Calculated properties

formula; space group; functional; result
Nd2TiVO6; #14; r2SCAN; volume of the unit cell (Z = 2) 240.6 Å³
CsPbBr3; #167; HSE06; "volume of the unit cell (hexagonal axes) 1246 Å³; number of atoms in the cell 30; volume per atom 41.54 Å³"
Na2LiBe3As3; #156; r²SCAN+rVV10; volume of the unit cell (9 atoms) 157.4 Å³
Ga4BAs5; #160; GFN1-xTB (tight binding); "volume of the unit cell (hexagonal axes, 30 atoms) 663.9 Å³; volume per atom 22.13 Å³"
MgAl2S4; R3m; r²SCAN+rVV10; volume of the unit cell (hexagonal axes, Z = 3) 419.4 Å³
CuAlSSe; #24; optB88-vdW; volume of the unit cell (16 atoms) 326.3 Å³
alpha-MoSi2; I4/mmm; optB86b-vdW; "volume of the unit cell 81.18 Å³; number of atoms in the cell 6"
Ni31Si; #139; r2SCAN; "volume of the unit cell 672.6 Å³; number of atoms in the cell 64"
AgCu2AsSe4; #42; HISS; "volume of the unit cell (32 atoms) 729.0 Å³; volume per atom 22.78 Å³"
TaMo7N8; #156; PET-OMat-S (machine-learned potential); volume of the unit cell (Z = 1) 163.4 Å³
TiTa2Mo; #225; PET-OMat-S (machine-learned potential); "volume of the unit cell (16 atoms) 274.9 Å³; volume per atom 17.18 Å³"
Hg4CdS3Se2; #107; r²SCAN+SOC; "volume of the unit cell 436.8 Å³; number of formula units Z 2"
Cu2HgO4; #141; LDA; volume of the unit cell (28 atoms) 329.8 Å³
Cd5SSeTe3; #8; Stillinger-Weber (force field); "volume of the unit cell 613.8 Å³; number of formula units Z 2; volume per atom 30.69 Å³"
Rb2AgLaCl6; #225; r2SCAN; "volume of the unit cell 1294 Å³; number of formula units Z 4"
Zr3MoRu2; #123; PBEsol; "volume of the unit cell 103.5 Å³; number of atoms in the cell 6; volume per atom 17.25 Å³"
wolframite InNbO4; -; r2SCAN; volume of the unit cell (12 atoms) 145.1 Å³
Cd5MgSSe5; R3; PET-MAD-S 1.6 (machine-learned potential); "volume of the unit cell (hexagonal axes) 999.3 Å³; number of atoms in the cell 36"
Pt4NbV3; #139; HSE06; "volume of the unit cell 230.6 Å³; number of formula units Z 2; volume per atom 14.41 Å³"
WMoS3Se; #156; PBE+D3(BJ); "volume of the unit cell 214.7 Å³; number of formula units Z 2"
NbCoSi; #62; r2SCAN; "volume of the unit cell 158.2 Å³; number of atoms in the cell 12; volume per atom 13.18 Å³"
VCo2Ge; I4/mmm; PBEsol; "volume of the unit cell 92.19 Å³; number of atoms in the cell 8; volume per atom 11.52 Å³"
W2S3Te; #1; HSE06+D3(BJ); "volume of the unit cell 110.8 Å³; number of formula units Z 1"
Ag2CdSiS3Te; #8; r2SCAN; "volume of the unit cell (Z = 2) 387.2 Å³; volume per atom 24.20 Å³"
RaN2; #15; PBEsol; volume of the unit cell (Z = 4) 232.4 Å³
HfTiCBr2; P3m1; r²SCAN+rVV10; "volume of the unit cell 91.55 Å³; number of formula units Z 1; volume per atom 18.31 Å³"
TiNi3Zn4; R-3m; PBEsol; "volume of the unit cell (hexagonal axes) 297.1 Å³; number of atoms in the cell 24; volume per atom 12.38 Å³"
PtAlSn; #216; HSE06; volume of the unit cell (12 atoms) 233.2 Å³
L10 FePt; #123; MACE-MPA-0 (machine-learned potential); "volume of the unit cell 28.16 Å³; number of formula units Z 1"
cubic perovskite BaNbO3; Pm-3m; r2SCAN; volume of the unit cell (5 atoms) 68.90 Å³
Be; #194; PBEsol; "volume of the unit cell (2 atoms) 15.73 Å³; volume per atom 7.863 Å³"
Ti6WO12; #148; r2SCAN; volume of the unit cell (hexagonal axes, Z = 3) 587.2 Å³